r2SCAN run on Ca2Pd3ZnSi4 in P-4m2 finished: energy of formation = -0.66 eV per atom
r2SCAN run on BaPdO₃ in R3̄ finished: energy of formation = -1.48 eV per atom
r2SCAN+U run on Na₂Ti₃Cl₈ in C2/m finished: energy of formation = -1.94 eV per atom
PBEsol run on SrPbSO₆ in P312 finished: energy of formation = -1.42 eV per atom
r2SCAN+rVV10 run on In2AlSb3 in I-4m2 finished: energy of formation = -0.20 eV per atom
AM05 run on TaGe in P6₃/mmc (remark: doubtful: it includes the strain energy of another functional's geometry) finished: energy of formation = -0.20 eV per atom
r2SCAN+rVV10 run on InSe₂ in C2/m finished: energy of formation = -0.51 eV per atom
r2SCAN+rVV10 run on ZnHfCl₆ in P3̄1c finished: energy of formation = -1.89 eV per atom
r2SCAN+rVV10 run on CuBeGaSeS2 in Cc finished: energy of formation = -0.78 eV per atom
SevenNet-l3i5 (machine-learned potential) run on LaCuO2 in P63/mmc finished: energy of formation = -2.35 eV per atom
r2SCAN0 run on chalcopyrite CdGeAs₂ finished: energy of formation = -0.18 eV per atom [observed: formation enthalpy -64.8 kJ/mol, or -0.168 eV/atom]
r2SCAN run on Gd₁.₅Bi₀.₅Sn₂O₇ in Fd3̄m, chemically disordered alloy (remark: The cell didn't keep the structure that is given, since the atoms of one kind of site moved 0.09 Å together, so its values are those of a distorted form) finished: energy of formation = -2.51 eV per atom